Calculated properties

Tl<sub>2</sub>Pb<sub>2</sub>VO<sub>5</sub> (P2<sub>1</sub>/m, no. 11), temperature: 300
functional: Boltzmann equation in PET-OMat, on a structure that the potential relaxed and DFT didn't
MLIP-BTE fraction of phonon thermal conductivity arising from intermode tunneling at 300 K: 29.89 %
four-phonon scattering fraction for heat-carrying phonons at 300 K (BTE, MLIP): 16.8 %
Λ<sub>50</sub> at 300 K (phonon BTE, MLIP): 6.5 nm
a-axis lattice thermal conductivity at 300 K (BTE, machine-learned potential): 0.43 W/(m K)
MLIP-based phonon thermal conductivity in the b direction at 300 K from Boltzmann transport theory: 1.17 W/(m K)
lattice thermal conductivity κ<sub>L</sub> in the c direction at 300 K from the phonon BTE with a machine learning interatomic potential: 0.44 W/(m K)

BaVB<sub>2</sub>O<sub>6</sub> (R-3, no. 148), temperature: 300, grain: 50
functional: Boltzmann equation in PET-OMat, on a structure that the potential relaxed and DFT didn't
MLIP-BTE fraction of phonon thermal conductivity arising from intermode tunneling at 300 K: 18.70 %
four-phonon scattering fraction for heat-carrying phonons at 300 K (BTE, MLIP): 14.8 %
Λ<sub>50</sub> at 300 K (phonon BTE, MLIP): 3.2 nm
a-axis lattice thermal conductivity at 300 K (BTE, machine-learned potential): 2.94 W/(m K)
MLIP-based phonon thermal conductivity in the b direction at 300 K from Boltzmann transport theory: 2.94 W/(m K)
lattice thermal conductivity κ<sub>L</sub> in the c direction at 300 K from the phonon BTE with a machine learning interatomic potential: 1.60 W/(m K)

AgInTe<sub>2</sub> (silver indium telluride) (I-42d, no. 122), temperature: 300
functional: Boltzmann equation in PET-MAD, on a structure that the potential relaxed and DFT didn't
MLIP-BTE fraction of phonon thermal conductivity arising from intermode tunneling at 300 K: 5.23 %
four-phonon scattering fraction for heat-carrying phonons at 300 K (BTE, MLIP): 30.2 %
Λ<sub>50</sub> at 300 K (phonon BTE, MLIP): 109.6 nm
a-axis lattice thermal conductivity at 300 K (BTE, machine-learned potential): 1.72 W/(m K)
MLIP-based phonon thermal conductivity in the b direction at 300 K from Boltzmann transport theory: 1.72 W/(m K)
lattice thermal conductivity κ<sub>L</sub> in the c direction at 300 K from the phonon BTE with a machine learning interatomic potential: 1.78 W/(m K)
experiment: thermal conductivity = 0.015 W/(cm K) (chalcopyrite), thermal conductivity = 1.55 W/(m K) (chalcopyrite)

Cd<sub>2</sub>SiO<sub>5</sub> (Imm2, no. 44), temperature: 300
functional: Boltzmann equation in PET-MAD, on a structure that the potential relaxed and DFT didn't
MLIP-BTE fraction of phonon thermal conductivity arising from intermode tunneling at 300 K: 16.26 %
four-phonon scattering fraction for heat-carrying phonons at 300 K (BTE, MLIP): 24.4 %
Λ<sub>50</sub> at 300 K (phonon BTE, MLIP): 30.8 nm
a-axis lattice thermal conductivity at 300 K (BTE, machine-learned potential): 1.63 W/(m K)
MLIP-based phonon thermal conductivity in the b direction at 300 K from Boltzmann transport theory: 1.00 W/(m K)
lattice thermal conductivity κ<sub>L</sub> in the c direction at 300 K from the phonon BTE with a machine learning interatomic potential: 1.56 W/(m K)

Lu<sub>5</sub>Y<sub>5</sub>Ni<sub>4</sub>Pt<sub>4</sub>Au<sub>2</sub>Sn<sub>2</sub>Sb<sub>8</sub> (I-4, no. 82), temperature: 300
functional: Boltzmann equation in PET-MAD, on a structure that the potential relaxed and DFT didn't
MLIP-BTE fraction of phonon thermal conductivity arising from intermode tunneling at 300 K: 16.00 %
four-phonon scattering fraction for heat-carrying phonons at 300 K (BTE, MLIP): 3.0 %
Λ<sub>50</sub> at 300 K (phonon BTE, MLIP): 74.4 nm
a-axis lattice thermal conductivity at 300 K (BTE, machine-learned potential): 1.82 W/(m K)
MLIP-based phonon thermal conductivity in the b direction at 300 K from Boltzmann transport theory: 1.82 W/(m K)
lattice thermal conductivity κ<sub>L</sub> in the c direction at 300 K from the phonon BTE with a machine learning interatomic potential: 2.05 W/(m K)

CsRbNi<sub>2</sub>Cr<sub>3</sub>O<sub>12</sub> (P2<sub>1</sub>3, no. 198), temperature: 300
functional: Boltzmann equation in PET-OMat, on a structure that the potential relaxed and DFT didn't
MLIP-BTE fraction of phonon thermal conductivity arising from intermode tunneling at 300 K: 67.43 %
four-phonon scattering fraction for heat-carrying phonons at 300 K (BTE, MLIP): 23.1 %
Λ<sub>50</sub> at 300 K (phonon BTE, MLIP): 13.5 nm
a-axis lattice thermal conductivity at 300 K (BTE, machine-learned potential): 0.76 W/(m K)
MLIP-based phonon thermal conductivity in the b direction at 300 K from Boltzmann transport theory: 0.76 W/(m K)
lattice thermal conductivity κ<sub>L</sub> in the c direction at 300 K from the phonon BTE with a machine learning interatomic potential: 0.76 W/(m K)

BeSiP<sub>2</sub> (I-42d, no. 122), temperature: 300
functional: Boltzmann equation in PET-MAD, on a structure that the potential relaxed and DFT didn't
MLIP-BTE fraction of phonon thermal conductivity arising from intermode tunneling at 300 K: 0.39 %
four-phonon scattering fraction for heat-carrying phonons at 300 K (BTE, MLIP): 6.0 %
Λ<sub>50</sub> at 300 K (phonon BTE, MLIP): 637.3 nm
a-axis lattice thermal conductivity at 300 K (BTE, machine-learned potential): 130.22 W/(m K)
MLIP-based phonon thermal conductivity in the b direction at 300 K from Boltzmann transport theory: 130.22 W/(m K)
lattice thermal conductivity κ<sub>L</sub> in the c direction at 300 K from the phonon BTE with a machine learning interatomic potential: 120.56 W/(m K)

Cs<sub>7</sub>TlBaPb<sub>7</sub>O<sub>12</sub> (R3, no. 146), temperature: 300
functional: Boltzmann equation in PET-MAD, on a structure that the potential relaxed and DFT didn't
MLIP-BTE fraction of phonon thermal conductivity arising from intermode tunneling at 300 K: 25.10 %
four-phonon scattering fraction for heat-carrying phonons at 300 K (BTE, MLIP): 8.0 %
Λ<sub>50</sub> at 300 K (phonon BTE, MLIP): 25.7 nm
a-axis lattice thermal conductivity at 300 K (BTE, machine-learned potential): 0.81 W/(m K)
MLIP-based phonon thermal conductivity in the b direction at 300 K from Boltzmann transport theory: 0.81 W/(m K)
lattice thermal conductivity κ<sub>L</sub> in the c direction at 300 K from the phonon BTE with a machine learning interatomic potential: 0.79 W/(m K)

RbZnAuTe<sub>2</sub> (Pbcm, no. 57), temperature: 300
functional: Boltzmann equation in PET-MAD, on a structure that the potential relaxed and DFT didn't
MLIP-BTE fraction of phonon thermal conductivity arising from intermode tunneling at 300 K: 26.56 %
four-phonon scattering fraction for heat-carrying phonons at 300 K (BTE, MLIP): 21.0 %
Λ<sub>50</sub> at 300 K (phonon BTE, MLIP): 6.4 nm
a-axis lattice thermal conductivity at 300 K (BTE, machine-learned potential): 0.53 W/(m K)
MLIP-based phonon thermal conductivity in the b direction at 300 K from Boltzmann transport theory: 0.23 W/(m K)
lattice thermal conductivity κ<sub>L</sub> in the c direction at 300 K from the phonon BTE with a machine learning interatomic potential: 0.45 W/(m K)

CaSn2N2 (R-3m), temperature: 300
functional: Boltzmann equation in PET-MAD, on a structure that the potential relaxed and DFT didn't
MLIP-BTE fraction of phonon thermal conductivity arising from intermode tunneling at 300 K: 1.65 %
four-phonon scattering fraction for heat-carrying phonons at 300 K (BTE, MLIP): 5.1 %
Λ<sub>50</sub> at 300 K (phonon BTE, MLIP): 26.1 nm
a-axis lattice thermal conductivity at 300 K (BTE, machine-learned potential): 12.07 W/(m K)
MLIP-based phonon thermal conductivity in the b direction at 300 K from Boltzmann transport theory: 12.07 W/(m K)
lattice thermal conductivity κ<sub>L</sub> in the c direction at 300 K from the phonon BTE with a machine learning interatomic potential: 3.80 W/(m K)

Li2GeTeO6 (R3), temperature: 300, grain: 20
functional: Boltzmann equation in PET-MAD, on a structure that the potential relaxed and DFT didn't
MLIP-BTE fraction of phonon thermal conductivity arising from intermode tunneling at 300 K: 2.80 %
four-phonon scattering fraction for heat-carrying phonons at 300 K (BTE, MLIP): 7.1 %
Λ<sub>50</sub> at 300 K (phonon BTE, MLIP): 34.0 nm
a-axis lattice thermal conductivity at 300 K (BTE, machine-learned potential): 12.53 W/(m K)
MLIP-based phonon thermal conductivity in the b direction at 300 K from Boltzmann transport theory: 12.53 W/(m K)
lattice thermal conductivity κ<sub>L</sub> in the c direction at 300 K from the phonon BTE with a machine learning interatomic potential: 15.27 W/(m K)